Calculated properties

Sc6PtAu5 (space group Immm) / r2SCAN meta-GGA / average Bader charge of Sc: 1.66 e / average Bader charge of Pt: -1.98 e / average Bader charge of Au: -1.60 e
RbLi2Sb (space group R-3m) / HSE12 / volume: 29.8 Å³ per atom
BaPtO3 (space group Pnma), (011) surface / r2SCAN meta-GGA / surface formation energy: 0.54 J/m^2
Cs3RbMo2S8 (space group P-3m1) / HSE06 hybrid DFT / calculated direct gap Eg^dir: 2.65 eV / calculated band gap including spin-orbit coupling: 2.59 eV